Calculations on HoPdAl [Pnma] with DFT (r2SCAN) yield a Ho-5d N(E_F) per eV per Ho atom of 0.53, a Pd-4d N(E_F) per eV per Pd atom of 0.12 and an Al-3p N(E_F) per eV per Al atom of 0.39.
Calculations on Mg5Te4S [P3m1, trigonal] with DFT (r2SCAN) yield a powder SHG coefficient of 3.77 pm/V, a largest second-harmonic generation d coefficient for all-parallel polarisations of 5.79 pm/V and a Miller's delta of 0.069 pm/V.